Calculated properties

crystal  symmetry  system  theory  remark  formation energy with the Fermi level at midgap [eV]
trigonal GeMgO6Te  P-31c  Li_Mg defect, host decomposition products as atomic reservoirs  r2SCAN with HSE06 band edges  further charges may be stable  1.30
monoclinic Ag2Ga2S3Te  C2  Te_S defect, Wyckoff position 4c at (0.25, 0.71, 0.7), growth conditions giving the defect its lowest formation energy  r2SCAN with HSE06 band edges  -  0.18
monoclinic BaBi2O4  C2/m  Cl_O defect, 4i, frac. coords. 0.34 0 0.58, growth conditions minimizing the defect's E_form  r2SCAN+rVV10 with HSE06 band edges  further charges may be stable  0.97
orthorhombic BaNaO9P3  P212121  V_O defect, 4a site (0.18, 0.69, 0.13), most favorable growth conditions for the defect  r2SCAN with HSE06 band edges  further charges may be stable  1.16
rhombohedral Li7NbO6  R3  V_Li defect, Wyckoff site 9b, x = 0.02, y = 0.73, z = 0.56, growth conditions minimizing the defect formation energy  r2SCAN with HSE06 band edges  further charges may be stable; The perfect crystal gains by a distortion that a defect or a carrier set off in another calculation, so it is probably unstable at 0 K, and these numbers are for the undistorted form  -0.04
tetragonal Cd2MgSe4Zn  I-4  V_Se defect, defect formation energy minimized over growth conditions  r2SCAN+rVV10 with HSE06 band edges  further charges may be stable  1.69
tetragonal cadmium germanium nitride (CdGeN2)  I-42d  N_i defect, host decomposition products as atomic reservoirs  r2SCAN with HSE06 band edges  further charges may be stable  3.34
orthorhombic Bi4Cu4S9  Pnma  Cl_S defect, Wyckoff position 4c at (0.03, 0.25, 0.88), growth conditions giving the defect its lowest formation energy  r2SCAN with HSE06 band edges  -  0.39
tetragonal Cu2MgS4Si  I-42m  Al_Mg defect, defect formation energy minimized over growth conditions  r2SCAN with HSE06 band edges  further charges may be stable  1.31
monoclinic ordered Ga0.75Al0.25N  Pm  Si_Ga defect, Wyckoff site 1b, x = 0.0, y = 0.5, z = 0.5, growth conditions minimizing the defect formation energy  r2SCAN with HSE06 band edges  -  -0.54
cubic GeSc2Se4  Fd-3m  Se_Ge defect, defect formation energy minimized over growth conditions  r2SCAN+rVV10 with HSE06 band edges  further charges may be stable  1.27
monazite-type strontium selenate  -  Li_i defect, host decomposition products as atomic reservoirs  r2SCAN with HSE06 band edges  further charges may be stable  0.16
tetragonal ordered Ge0.5Si0.5S2  I-4  V_Si defect, defect formation energy minimized over growth conditions  r2SCAN with HSE06 band edges  further charges may be stable  1.87
BaAs2  Pc  O on As's site, site 2a at 0.9 0.35 0.71, in the growth that favours it most  r2SCAN+rVV10 with HSE06 band edges  -  1.36
K4B10O15(OH)4  C2/c  N on O's site, site 8f at 0.17 0.49 0.03, in the growth that favours it most  r2SCAN with HSE06 band edges  -  3.29
Ba2SiSe4  P21/m  N on Se's site, site 4f at 0.01 0.51 0.28, in the growth that favours it most  r2SCAN+rVV10 with HSE06 band edges  further charges may be stable  2.46